First-principles data

Crystal & Space group & System & Functional & Remark & Result \\
\hline
O11 Te4 Y2 & C2/c & p-type transport & r²SCAN with spin–orbit coupling & - & maximum power factor per unit relaxation time (PF/τ) at room temperature 6.8 ×10¹⁰ W/(m K² s); maximum power factor per unit relaxation time (PF/τ) at 600 K 9.2 ×10¹⁰ W/(m K² s); maximum power factor per unit relaxation time (PF/τ) at 900 K 11 ×10¹⁰ W/(m K² s) \\
rock-salt PrN & Fm-3m & holes & r²SCAN with spin–orbit coupling & The undoped crystal's own electrons and holes change the coefficient by 10 μV/K or more up to 10¹⁹ per cm³ at 300 K, up to 10²⁰ at 600 K and up to 10²⁰ at 900 K, and the second set's often at heavier doping and lower temperature too. Those values, of which some even have their sign reversed, hang on the gap, and on giving electrons and holes the same relaxation time. r2SCAN usually makes a gap too narrow. In the DFT code and without spin-orbit coupling, HSE06 gives these bands a gap of 0.54 eV & peak thermoelectric power factor per relaxation time at room temperature for a thermopower magnitude of 100 μV/K or more 28 ×10¹⁰ W/(m K² s) \\
cubic mercury difluoride & - & n-type carriers & r²SCAN with spin–orbit coupling & - & maximum power factor per unit relaxation time (PF/τ) at room temperature 2.3 ×10¹⁰ W/(m K² s); maximum power factor per unit relaxation time (PF/τ) at 600 K 6.4 ×10¹⁰ W/(m K² s); maximum power factor per unit relaxation time (PF/τ) at 900 K 12 ×10¹⁰ W/(m K² s) \\
C1 La2 O7 Si1 & P-1 & n-type carriers & r²SCAN with spin–orbit coupling & The electrons are so heavy that they may hop rather than move in bands, which the calculation assumes & maximum power factor per unit relaxation time (PF/τ) at room temperature 2.7 ×10¹⁰ W/(m K² s); maximum power factor per unit relaxation time (PF/τ) at 600 K 2.8 ×10¹⁰ W/(m K² s); maximum power factor per unit relaxation time (PF/τ) at 900 K 2.6 ×10¹⁰ W/(m K² s) \\
cubic BaTiO3 & Pm-3m & holes & HSE06 with spin–orbit coupling & - & maximum power factor per unit relaxation time (PF/τ) at room temperature 41 ×10¹⁰ W/(m K² s); maximum power factor per unit relaxation time (PF/τ) at 600 K 80 ×10¹⁰ W/(m K² s); maximum power factor per unit relaxation time (PF/τ) at 900 K 110 ×10¹⁰ W/(m K² s) \\
Ba6 S3 Se2 Te1 & C2/m & p-type transport & HSE06 with spin–orbit coupling & - & maximum power factor per unit relaxation time (PF/τ) at room temperature 4.9 ×10¹⁰ W/(m K² s); maximum power factor per unit relaxation time (PF/τ) at 600 K 9.3 ×10¹⁰ W/(m K² s); maximum power factor per unit relaxation time (PF/τ) at 900 K 13 ×10¹⁰ W/(m K² s) \\
SrTiSi2O7 & Cmcm & holes & HSE06 with spin–orbit coupling & - & maximum power factor per unit relaxation time (PF/τ) at room temperature 15 ×10¹⁰ W/(m K² s); maximum power factor per unit relaxation time (PF/τ) at 600 K 26 ×10¹⁰ W/(m K² s); maximum power factor per unit relaxation time (PF/τ) at 900 K 30 ×10¹⁰ W/(m K² s) \\
fergusonite yttrium orthotantalate & C2/c & n-type carriers & r²SCAN with spin–orbit coupling & - & maximum power factor per unit relaxation time (PF/τ) at room temperature 15 ×10¹⁰ W/(m K² s); maximum power factor per unit relaxation time (PF/τ) at 600 K 30 ×10¹⁰ W/(m K² s); maximum power factor per unit relaxation time (PF/τ) at 900 K 36 ×10¹⁰ W/(m K² s) \\
sodalite-type Sr4Al6O12Te & - & n-type carriers & r²SCAN with spin–orbit coupling & - & maximum power factor per unit relaxation time (PF/τ) at room temperature 2.5 ×10¹⁰ W/(m K² s); maximum power factor per unit relaxation time (PF/τ) at 600 K 7.0 ×10¹⁰ W/(m K² s); maximum power factor per unit relaxation time (PF/τ) at 900 K 12 ×10¹⁰ W/(m K² s) \\
Ag2 F5 In1 & Cmcm & n-type carriers & HSE06 with spin–orbit coupling & - & maximum power factor per unit relaxation time (PF/τ) at room temperature 3.1 ×10¹⁰ W/(m K² s); maximum power factor per unit relaxation time (PF/τ) at 600 K 8.7 ×10¹⁰ W/(m K² s); maximum power factor per unit relaxation time (PF/τ) at 900 K 16 ×10¹⁰ W/(m K² s) \\
HgAsP & R3m & electrons & r²SCAN with spin–orbit coupling & The undoped crystal's own electrons and holes change the coefficient by 10 μV/K or more up to 10¹⁸ per cm³ at 600 K and up to 10¹⁹ at 900 K, and the second set's often at heavier doping and lower temperature too. Those values hang on the gap, and on giving electrons and holes the same relaxation time. r2SCAN usually makes a gap too narrow. HSE06 gives these bands a gap of 0.70 eV & maximum power factor per unit relaxation time (PF/τ) at room temperature 20 ×10¹⁰ W/(m K² s); maximum power factor per unit relaxation time (PF/τ) at 600 K 64 ×10¹⁰ W/(m K² s); maximum power factor per unit relaxation time (PF/τ) at 900 K 110 ×10¹⁰ W/(m K² s) \\
CsPbBr3 & P4/mbm & holes & HSE06 with spin–orbit coupling & - & peak thermoelectric power factor per relaxation time at 900 K for a thermopower magnitude of 100 μV/K or more 9.3 ×10¹⁰ W/(m K² s) \\
Ba1 Sn2 & P-3m1 & n-type carriers & r²SCAN with spin–orbit coupling & The undoped crystal's own electrons and holes change the coefficient by 10 μV/K or more up to 10²⁰ per cm³ at 300 K, up to 10²⁰ at 600 K and up to 10²⁰ at 900 K, and the second set's often at heavier doping and lower temperature too. Those values, of which some even have their sign reversed, hang on the overlap, and on giving electrons and holes the same relaxation time. r2SCAN can close a real gap. HSE06 gives these bands no gap & maximum power factor per unit relaxation time (PF/τ) at room temperature 27 ×10¹⁰ W/(m K² s); maximum power factor per unit relaxation time (PF/τ) at 600 K 71 ×10¹⁰ W/(m K² s); maximum power factor per unit relaxation time (PF/τ) at 900 K 110 ×10¹⁰ W/(m K² s) \\
Ag4 O5 Te1 & I4/m & n-type carriers & r²SCAN with spin–orbit coupling & The undoped crystal's own electrons and holes change the coefficient by 10 μV/K or more up to 10¹⁹ per cm³ at 300 K, up to 10¹⁹ at 600 K and up to 10²⁰ at 900 K, and the second set's often at heavier doping and lower temperature too. Those values hang on the gap, and on giving electrons and holes the same relaxation time. r2SCAN usually makes a gap too narrow. HSE06 gives these bands a gap of 0.86 eV & peak thermoelectric power factor per relaxation time at 600 K for a thermopower magnitude of 100 μV/K or more 7.2 ×10¹⁰ W/(m K² s); peak thermoelectric power factor per relaxation time at 900 K for a thermopower magnitude of 100 μV/K or more 14 ×10¹⁰ W/(m K² s) \\
Rb2 S4 Zn3 & Ibam & n-type carriers & HSE06 with spin–orbit coupling & - & maximum power factor per unit relaxation time (PF/τ) at room temperature 2.1 ×10¹⁰ W/(m K² s); maximum power factor per unit relaxation time (PF/τ) at 600 K 5.8 ×10¹⁰ W/(m K² s); maximum power factor per unit relaxation time (PF/τ) at 900 K 11 ×10¹⁰ W/(m K² s) \\
CsAsF6 (caesium hexafluoroarsenate) & R-3 & n-type carriers & r²SCAN with spin–orbit coupling & - & maximum power factor per unit relaxation time (PF/τ) at room temperature 3.7 ×10¹⁰ W/(m K² s); maximum power factor per unit relaxation time (PF/τ) at 600 K 9.6 ×10¹⁰ W/(m K² s); maximum power factor per unit relaxation time (PF/τ) at 900 K 15 ×10¹⁰ W/(m K² s) \\
SmMgIn & P-62m & holes & r²SCAN with spin–orbit coupling & The undoped crystal's own electrons and holes change the coefficient by 10 μV/K or more up to 10²⁰ per cm³ at 300 K, up to 10²¹ at 600 K and up to 10²¹ at 900 K, and the second set's often at heavier doping and lower temperature too. Those values, of which some even have their sign reversed, hang on the overlap, and on giving electrons and holes the same relaxation time. r2SCAN can close a real gap. In the DFT code and without spin-orbit coupling, HSE06 gives these bands no gap & maximum power factor per unit relaxation time (PF/τ) at room temperature 2.2 ×10¹⁰ W/(m K² s); maximum power factor per unit relaxation time (PF/τ) at 600 K 7.4 ×10¹⁰ W/(m K² s); maximum power factor per unit relaxation time (PF/τ) at 900 K 8.9 ×10¹⁰ W/(m K² s) \\
ScInS2 & R-3m & holes & r²SCAN with spin–orbit coupling & The undoped crystal's own electrons and holes change the coefficient by 10 μV/K or more up to 10¹⁸ per cm³ at 600 K and up to 10¹⁹ at 900 K, and the second set's often at heavier doping and lower temperature too. Those values hang on the gap, and on giving electrons and holes the same relaxation time. r2SCAN usually makes a gap too narrow. HSE06 gives these bands a gap of 0.82 eV & maximum power factor per unit relaxation time (PF/τ) at room temperature 3.4 ×10¹⁰ W/(m K² s); maximum power factor per unit relaxation time (PF/τ) at 600 K 9.0 ×10¹⁰ W/(m K² s); maximum power factor per unit relaxation time (PF/τ) at 900 K 16 ×10¹⁰ W/(m K² s) \\
TaSbO4 & Pnna & electrons & r²SCAN with spin–orbit coupling & - & maximum power factor per unit relaxation time (PF/τ) at room temperature 17 ×10¹⁰ W/(m K² s); maximum power factor per unit relaxation time (PF/τ) at 600 K 35 ×10¹⁰ W/(m K² s); maximum power factor per unit relaxation time (PF/τ) at 900 K 47 ×10¹⁰ W/(m K² s) \\
Ge1 In7 O8 Rh1 & F-43m & p-type transport & HSE06 with spin–orbit coupling & - & maximum power factor per unit relaxation time (PF/τ) at room temperature 34 ×10¹⁰ W/(m K² s); maximum power factor per unit relaxation time (PF/τ) at 600 K 41 ×10¹⁰ W/(m K² s); maximum power factor per unit relaxation time (PF/τ) at 900 K 41 ×10¹⁰ W/(m K² s) \\
C4H6ClLiN2 & Pca21 & p-type transport & r²SCAN with spin–orbit coupling & - & maximum power factor per unit relaxation time (PF/τ) at room temperature 13 ×10¹⁰ W/(m K² s); maximum power factor per unit relaxation time (PF/τ) at 600 K 16 ×10¹⁰ W/(m K² s); maximum power factor per unit relaxation time (PF/τ) at 900 K 15 ×10¹⁰ W/(m K² s) \\
Ag2 B2 S3 Se1 & C2 & p-type transport & HSE06 with spin–orbit coupling & - & maximum power factor per unit relaxation time (PF/τ) at room temperature 21 ×10¹⁰ W/(m K² s); maximum power factor per unit relaxation time (PF/τ) at 600 K 54 ×10¹⁰ W/(m K² s); maximum power factor per unit relaxation time (PF/τ) at 900 K 78 ×10¹⁰ W/(m K² s) \\
As1 Be1 P1 Si1 & Cc & p-type transport & HSE06 with spin–orbit coupling & - & maximum power factor per unit relaxation time (PF/τ) at room temperature 12 ×10¹⁰ W/(m K² s); maximum power factor per unit relaxation time (PF/τ) at 600 K 40 ×10¹⁰ W/(m K² s); maximum power factor per unit relaxation time (PF/τ) at 900 K 75 ×10¹⁰ W/(m K² s) \\
Ba2YGaS5 & P-1 & electrons & HSE06 with spin–orbit coupling & - & maximum power factor per unit relaxation time (PF/τ) at room temperature 3.7 ×10¹⁰ W/(m K² s); maximum power factor per unit relaxation time (PF/τ) at 600 K 10 ×10¹⁰ W/(m K² s); maximum power factor per unit relaxation time (PF/τ) at 900 K 17 ×10¹⁰ W/(m K² s) \\
Ir3 Sc1 Si7 & R-3c & p-type transport & HSE06 with spin–orbit coupling & - & maximum power factor per unit relaxation time (PF/τ) at room temperature 1.4 ×10¹⁰ W/(m K² s); maximum power factor per unit relaxation time (PF/τ) at 600 K 5.5 ×10¹⁰ W/(m K² s); maximum power factor per unit relaxation time (PF/τ) at 900 K 12 ×10¹⁰ W/(m K² s) \\
Bi6HfO8(PO4)2 & C2 & holes & r²SCAN with spin–orbit coupling & - & maximum power factor per unit relaxation time (PF/τ) at room temperature 11 ×10¹⁰ W/(m K² s); maximum power factor per unit relaxation time (PF/τ) at 600 K 14 ×10¹⁰ W/(m K² s); maximum power factor per unit relaxation time (PF/τ) at 900 K 16 ×10¹⁰ W/(m K² s) \\
Ge1 Ho1 Li1 & P-62m & n-type carriers & r²SCAN with spin–orbit coupling & The undoped crystal's own electrons and holes change the coefficient by 10 μV/K or more up to 10²⁰ per cm³ at 300 K, up to 10²⁰ at 600 K and up to 10²⁰ at 900 K, and the second set's often at heavier doping and lower temperature too. Those values hang on the overlap, and on giving electrons and holes the same relaxation time. r2SCAN can close a real gap. In the DFT code and without spin-orbit coupling, HSE06 gives these bands no gap & maximum power factor per unit relaxation time (PF/τ) at room temperature 4.2 ×10¹⁰ W/(m K² s); maximum power factor per unit relaxation time (PF/τ) at 600 K 10 ×10¹⁰ W/(m K² s); maximum power factor per unit relaxation time (PF/τ) at 900 K 14 ×10¹⁰ W/(m K² s) \\
NaAuSe2 & P21/c & holes & r²SCAN with spin–orbit coupling & The undoped crystal's own electrons and holes change the coefficient by 10 μV/K or more up to 10¹⁹ per cm³ at 900 K, and the second set's often at heavier doping and lower temperature too. Those values hang on the gap, and on giving electrons and holes the same relaxation time. r2SCAN usually makes a gap too narrow. HSE06 gives these bands a gap of 1.56 eV & maximum power factor per unit relaxation time (PF/τ) at room temperature 12 ×10¹⁰ W/(m K² s); maximum power factor per unit relaxation time (PF/τ) at 600 K 21 ×10¹⁰ W/(m K² s); maximum power factor per unit relaxation time (PF/τ) at 900 K 24 ×10¹⁰ W/(m K² s) \\
Ge2 Lu2 Mg1 & P4/mbm & p-type transport & r²SCAN with spin–orbit coupling & The undoped crystal's own electrons and holes change the coefficient by 10 μV/K or more up to 10²¹ per cm³ at 300 K, up to 10²¹ at 600 K and up to 10²¹ at 900 K, and the second set's often at heavier doping and lower temperature too. Those values hang on the overlap, and on giving electrons and holes the same relaxation time. r2SCAN can close a real gap. HSE06 gives these bands no gap & maximum power factor per unit relaxation time (PF/τ) at room temperature 0.14 ×10¹⁰ W/(m K² s); maximum power factor per unit relaxation time (PF/τ) at 600 K 0.41 ×10¹⁰ W/(m K² s); maximum power factor per unit relaxation time (PF/τ) at 900 K 0.79 ×10¹⁰ W/(m K² s) \\
LaCuW2O8 & P-1 & electrons & r²SCAN with spin–orbit coupling & - & maximum power factor per unit relaxation time (PF/τ) at room temperature 10 ×10¹⁰ W/(m K² s); maximum power factor per unit relaxation time (PF/τ) at 600 K 19 ×10¹⁰ W/(m K² s); maximum power factor per unit relaxation time (PF/τ) at 900 K 22 ×10¹⁰ W/(m K² s) \\
As2 Mg2 Sr1 & P-3m1 & p-type transport & HSE06 with spin–orbit coupling & - & maximum power factor per unit relaxation time (PF/τ) at room temperature 5.9 ×10¹⁰ W/(m K² s); maximum power factor per unit relaxation time (PF/τ) at 600 K 21 ×10¹⁰ W/(m K² s); maximum power factor per unit relaxation time (PF/τ) at 900 K 42 ×10¹⁰ W/(m K² s) \\
Hf1 O5 Y2 & Cmcm & n-type carriers & HSE06 with spin–orbit coupling & - & maximum power factor per unit relaxation time (PF/τ) at room temperature 2.9 ×10¹⁰ W/(m K² s); maximum power factor per unit relaxation time (PF/τ) at 600 K 8.2 ×10¹⁰ W/(m K² s); maximum power factor per unit relaxation time (PF/τ) at 900 K 15 ×10¹⁰ W/(m K² s) \\